Computed values

PBEsol gives RbCdInCl6 in P312 (remark: doubtful) a hole mass (harmonic mean over directions) of 5.998 m_e.
HSEsol+SOC gives SrPt3Tl2 in P6/mmm a volume of 20.9 Å³/atom.
GW (G₀W₀@r²SCAN) predicts that Tl3BS3 in P21/m has a computed band gap of 2.22 eV.
r²SCAN+rVV10 gives Fm-3m TiC(100) on Fd-3m TiW(100) [bcc (100)] a work of separation of 5.02 J/m², a shortest distance across of 2.01 Å and a contact potential of 0.82 eV.